Calculated properties

DFT (r2SCAN) run on PbFCl-type barium chloride fluoride finished: volume of the unit cell = 140.5 Å³, number of formula units Z = 2
MACE-MPA-0 (machine-learned potential) run on Cd5S3Se2 (R-3m) finished: volume of the unit cell (hexagonal axes, 30 atoms) = 659.0 Å³, volume per atom = 21.97 Å³
hybrid DFT (HSE06) run on ordered Ta0.125Nb0.875 (I4/mmm, No. 139) finished: volume of the unit cell (16 atoms) = 286.1 Å³, volume per atom = 17.88 Å³
DFT (r2SCAN) run on BaMg2O3 (Immm, No. 71) finished: volume of the unit cell = 158.6 Å³, number of formula units Z = 2
DFT (r2SCAN) run on Hf3NbC2N2 (Cmmm, No. 65) finished: volume of the unit cell = 188.4 Å³, number of atoms in the cell = 16
DFT (r2SCAN) run on Y4As3 (R-3m, No. 166) finished: volume of the unit cell (hexagonal axes) = 562.2 Å³, number of atoms in the cell = 21
DFT (r2SCAN) run on ZnScGaTiO6 (P2/m) finished: volume of the unit cell (Z = 2) = 228.4 Å³
DFT (LDA) run on K2TaNbO6 (P4/mmm, No. 123) finished: volume of the unit cell (10 atoms) = 123.5 Å³
DFT-PBEsol run on Ti2CoNiSi2 (Pmc21) finished: volume of the unit cell (Z = 2) = 152.5 Å³
DFT (LDA) run on Sn2SiC2 (R3m, No. 160) finished: volume of the unit cell (hexagonal axes, Z = 6) = 486.7 Å³
PET-OMAD-S (machine-learned potential) run on NiGa (R-3m) finished: volume of the unit cell (hexagonal axes) = 71.33 Å³, number of formula units Z = 3, volume per atom = 11.89 Å³
r2SCAN+U+rVV10 run on Sn2VO4 (P42/mbc, No. 135) finished: volume of the unit cell (Z = 4) = 411.0 Å³